DFT results

When tetragonal CdCu2GeS4 [#121] is calculated with r²SCAN, the calculated density is 4.63 g/cc and the cohesive energy is 3.58 eV per atom. Experiment gives CdCu2GeS4 (orthorhombic, Pmn21) a density of 4.6067 g/cm³ (X-ray density).
When Sb substituting for Ge (next to 1 Ge and 3 Si) in SiGe [Cm] (under -1% of biaxial strain in the (10-10) plane ({211} on the underlying cubic axes), 1 in 27) is calculated with PET-OMAD-S (machine-learned potential), the substitution energy is 0.82 eV.
When tetragonal Cu2LaGe2 [#139] is calculated with GGA-PBEsol, the temperature coefficient of the phonon-limited resistivity at 300 K is 0.35 % per K.
We ran r²SCAN with spin-orbit coupling on SrAgBi [P63/mmc] and found that its signed inversion gap at the r2SCAN level (positive if normal, negative if inverted) is -0.89 eV.